crystal; space group; theory; result
NpNaCs₂F₆; Fm3̄m; r2SCAN meta-GGA; "energy above hull (E_hull) 16 meV per atom; cohesive energy of the solid 4.61 eV/atom; crystal density 5.41 g/cm3; heat of formation with spin-orbit effects included -3.391 eV/atom"
Cr₄BiAgO₁₄; I4; r2SCAN meta-GGA; "energy above hull (E_hull) 0.0 meV per atom; cohesive energy of the solid 4.54 eV/atom; crystal density 4.24 g/cm3; heat of formation with spin-orbit effects included -1.571 eV/atom"
In₂Mg₃Se₆; R3; r2SCAN+rVV10; "energy above hull (E_hull) 39 meV per atom; cohesive energy of the solid 3.53 eV/atom; crystal density 4.23 g/cm3"
AgKPo; P4/nmm; r2SCAN+rVV10; "energy above hull (E_hull) 7 meV per atom; cohesive energy of the solid 2.76 eV/atom; crystal density 6.20 g/cm3; heat of formation with spin-orbit effects included -0.521 eV/atom"
RbKF3; Imma; r2SCAN meta-GGA; "energy above hull (E_hull) 35 meV per atom; cohesive energy of the solid 3.21 eV/atom; crystal density 2.82 g/cm3"
Ni₂K₂TeO₆; C2/m; r2SCAN+U; "energy above hull (E_hull) 0.0 meV per atom; crystal density 4.67 g/cm3; heat of formation with spin-orbit effects included -1.523 eV/atom"
MoLa₃O₇; P2₁2₁2₁; r2SCAN+U; "energy above hull (E_hull) 0.0 meV per atom; crystal density 6.31 g/cm3"
MnMgNa₂O₄; P2/m; r2SCAN+U; "energy above hull (E_hull) 0.0 meV per atom; crystal density 3.89 g/cm3"